Computed values

amorphous Hf76Y18La6 oxide by r2SCAN+rVV10 (remark: a learned potential made the glass) -> vibrational entropy (300 K) 2.51 k_B per atom, zero-point energy per atom 65.1 meV per atom
Pt2Ni9Ge in I4/mmm, I4/mmm ordering, 56% unlike pairs by PBEsol+DMFT -> electronic heat capacity coefficient 101.82 mJ/(mol K²)
La3Pt2Cu4 in C2/m by r2SCAN -> convex hull distance ΔE_hull 37 meV per atom, energy of cohesion 4.92 eV/atom, electronic density of states at the Fermi level N(EF) 0.69 per eV per atom, band value of the electronic specific heat coefficient 14.58 mJ/(mol K²), ρ_calc 9.22 g/cm³, formation enthalpy with spin-orbit coupling -0.599 eV/atom
IrPd3Ge2 in Ibam by r2SCAN -> convex hull distance ΔE_hull 64 meV per atom, energy of cohesion 4.91 eV/atom, electronic density of states at the Fermi level N(EF) 0.35 per eV per atom, band value of the electronic specific heat coefficient 5.04 mJ/(mol K²), ρ_calc 11.61 g/cm³, formation enthalpy with spin-orbit coupling -0.372 eV/atom
Y5Hf in Cmmm by r2SCAN -> convex hull distance ΔE_hull 162 meV per atom, energy of cohesion 4.33 eV/atom, electronic density of states at the Fermi level N(EF) 1.18 per eV per atom, band value of the electronic specific heat coefficient 16.68 mJ/(mol K²), ρ_calc 5.57 g/cm³, formation enthalpy with spin-orbit coupling 0.160 eV/atom
PbCeCu2Cl8 in P-1 by r2SCAN+rVV10 -> convex hull distance ΔE_hull 79 meV per atom, energy of cohesion 3.70 eV/atom, electronic density of states at the Fermi level N(EF) 0.78 per eV per atom, band value of the electronic specific heat coefficient 22.1 mJ/(mol K²), ρ_calc 3.97 g/cm³, formation enthalpy with spin-orbit coupling -1.492 eV/atom
Mg3ZnSe4 in I-42m by r2SCAN, harmonic -> harmonic vibrational entropy at 298 K from r2SCAN 265.6 J/(mol K), r2SCAN maximum zone-center phonon frequency without the nonanalytic correction 309 cm-1, largest imaginary phonon frequency (r2SCAN, given as negative, 0 if none) 0 cm-1, lowest zone-center optical phonon frequency from r2SCAN (imaginary modes shown as negative) 81 cm-1, average phonon frequency (r2SCAN) 182 cm-1, E_ZPE (r2SCAN) 33.8 meV per atom
C40 TiSi2 in P6_222, at 3 gigapascals by PBEsol+DMFT -> electronic heat capacity coefficient 3.183 mJ/(mol K²); vs lab value: TiSi2 (face-centred orthorhombic, Fddd) at ambient pressure: Sommerfeld coefficient = 3.36 mJ/(mol K²) (single crystal, low-temperature heat capacity)
Ca2Ru5B4 in Fmmm by r2SCAN -> convex hull distance ΔE_hull 34 meV per atom, energy of cohesion 5.84 eV/atom, electronic density of states at the Fermi level N(EF) 0.53 per eV per atom, band value of the electronic specific heat coefficient 13.6 mJ/(mol K²), ρ_calc 6.87 g/cm³
SrCu6Al6 in Immm by r2SCAN -> convex hull distance ΔE_hull 78 meV per atom, energy of cohesion 3.86 eV/atom, electronic density of states at the Fermi level N(EF) 0.28 per eV per atom, band value of the electronic specific heat coefficient 8.5 mJ/(mol K²), ρ_calc 5.44 g/cm³
LaAu2GeSi in I4mm by r2SCAN -> convex hull distance ΔE_hull 0.0 meV per atom, energy of cohesion 4.54 eV/atom, electronic density of states at the Fermi level N(EF) 0.27 per eV per atom, band value of the electronic specific heat coefficient 3.20 mJ/(mol K²), ρ_calc 10.38 g/cm³, formation enthalpy with spin-orbit coupling -0.690 eV/atom
WCo3 in P-6m2 by r2SCAN+DMFT at 600 K with a fixed double counting -> proportion of states on the magnetic ions at the poorer edge of the DMFT band gap, defined as 0 if the gap is absent or set by a broad band 0.00 %, electronic heat capacity coefficient by DMFT 32 mJ/(mol K²)